At the r2SCAN with HSE06 band edges level, SrVO3 on ZnO(10-10) (remark: this method failed its lab check) shows a barrier height Φ_Bn of -0.01 eV and a barrier height Φ_Bp of 2.51 eV.